Simulation summary

| crystal | space group | theory | result |
|---|---|---|---|
| HfVWC2 | R3m | MACE-MPA-0 (machine-learned potential) | volume of the unit cell (hexagonal axes) 180.5 Å³; number of atoms in the cell 15; volume per atom 12.04 Å³ |
| La₂YP₂ | No. 139 | r²SCAN | unit-cell volume (Z = 2) 304.3 Å³ |
| La2RhAg | R-3m | r²SCAN | volume of the unit cell (hexagonal axes) 343.0 Å³; number of atoms in the cell 12 |
| Hf₂ZrNi₃PdAs₄ | No. 8 | GGA-PBEsol | cell volume V (22 atoms) 386.9 Å³ |
| PdBi₂ | No. 205 | r2SCAN+rVV10 | cell volume V 306.5 Å³; number of atoms in the cell 12 |
| rock-salt CsF | No. 225 | r²SCAN | volume of the conventional unit cell (Z = 4) 217.5 Å³; volume per atom 27.19 Å³ |
| ordered Hf₀.₄Zr₀.₆N | No. 166 | PET-OMat-S (machine-learned potential) | conventional cell volume (hexagonal axes) 358.6 Å³; number of atoms in the cell 30 |
| K2Mg4SiAs2 | I4/mmm | r²SCAN | unit cell volume 445.9 Å³; number of formula units Z 2 |